Computed values

Calculations on C4Hf3Sc (Pm-3m) with PBEsol with the coupling to phonons yield an electronic heat capacity coefficient γ_el of 5.98 mJ/(mol K²).
Calculations on AgLaMg (P-62m) with PBEsol with the coupling to phonons yield an electronic heat capacity coefficient γ_el of 11.91 mJ/(mol K²).
Calculations on MoPd4Pt4 (I4/mmm) with PBEsol with the coupling to phonons yield an electronic heat capacity coefficient γ_el of 21.44 mJ/(mol K²).
Calculations on BaCuSi (P63/mmc) with PBEsol with the coupling to phonons yield an electronic heat capacity coefficient γ_el of 7.70 mJ/(mol K²).
Calculations on tetragonal PSn with PBEsol with the coupling to phonons yield an electronic heat capacity coefficient γ_el of 1.62 mJ/(mol K²).
With PBEsol with the coupling to phonons, we obtain for GaLi2Zn (F-43m) an electronic heat capacity coefficient γ_el of 2.95 mJ/(mol K²).
Calculations on InTa5Zr2 (P4/mmm) with PBEsol with the coupling to phonons yield an electronic heat capacity coefficient γ_el of 45.31 mJ/(mol K²).
Calculations on PbThTe (P4/nmm) with PBEsol with the coupling to phonons yield an electronic heat capacity coefficient γ_el of 2.27 mJ/(mol K²).